Computed values

1. La₂TiZnSb₂O₂ in P-4m2: r2SCAN cell volume 172.5 Å³, number of atoms in the cell 8, volume per atom 21.56 Å³
2. ScCoGa₅ in P4/mmm: PET-OMat-S (machine-learned potential) cell volume (Z = 1) 114.3 Å³
3. Ba2SnRuO6 in Fm-3m: r2SCAN cell volume 544.0 Å³, number of atoms in the cell 40
4. SnTiGe2Te2 in P4mm: HSE06 cell volume 133.4 Å³, number of atoms in the cell 6
5. TiSbO₂ in Pmc2₁: r2SCAN+U+rVV10 cell volume (Z = 20) 1223 Å³
6. SnSe2 in I-42d: PBEsol (remark: doubtful: it relaxed to a cell whose proportions differ from the given one's by over 8%) cell volume (Z = 4) 361.9 Å³
7. Na₃GaSe₃ in P2₁/c: r2SCAN+rVV10 cell volume 694.7 Å³, number of formula units Z 4
8. Ba₄SbPO in I4mm: r2SCAN+rVV10 cell volume (14 atoms) 475.6 Å³
9. L21 HoAg₂In: r2SCAN cell volume (Z = 4) 330.1 Å³
10. SiTeS in P21/c: r2SCAN+rVV10 cell volume (12 atoms) 349.6 Å³
11. WGeSi in I4mm: PET-OMAD-S (machine-learned potential) cell volume (Z = 2) 84.82 Å³, volume per atom 14.14 Å³
12. Ti₂MoAl₈Ni in P3m1: PBEsol cell volume 178.7 Å³, number of formula units Z 1, volume per atom 14.89 Å³
13. HgGeS in Pmn21: PBEsol cell volume (Z = 2) 136.9 Å³, volume per atom 22.82 Å³
14. cubic calcium hexafluorozirconate in Fm-3m: HSE06 cell volume (32 atoms) 624.3 Å³
15. CuHgInTe₃ in Cm: MACE-MPA-0 (machine-learned potential) cell volume (Z = 2) 398.0 Å³
16. Hf₂IrPdSi₂ in Pmn2₁: PET-OMat-S (machine-learned potential) cell volume (Z = 2) 193.0 Å³, volume per atom 16.08 Å³
17. RbPbFeF5 in Imma: PBE+U cell volume (Z = 4) 635.5 Å³, volume per atom 19.86 Å³
18. Cu₂AlGaO₄ in R-3m: HSE06 cell volume (hexagonal axes) 251.3 Å³, number of atoms in the cell 24
19. Sb₇GaP₂As₆ in Pmm2: PET-MAD-S 1.6 (machine-learned potential) (remark: doubtful: it relaxed to a cell whose proportions differ from the given one's by over 8%) cell volume 488.7 Å³, number of formula units Z 1
20. full-Heusler Ni₂HfSn: PBE cell volume 248.5 Å³, number of formula units Z 4, volume per atom 15.53 Å³
21. CsRb₂Ag₃Bi₂ in R-3m: PET-MAD-S 1.6 (machine-learned potential) cell volume (hexagonal axes, Z = 3) 872.3 Å³, volume per atom 36.34 Å³
22. BaAsO₃ in Fm-3m: vdW-DF2 cell volume (Z = 8) 589.7 Å³
23. Hg₂Mg₃ZnSSe₅ in Cm: PBEsol cell volume (24 atoms) 619.2 Å³
24. CdSnAsP in I2₁2₁2₁: r2SCAN+rVV10 cell volume (Z = 4) 424.5 Å³, volume per atom 26.53 Å³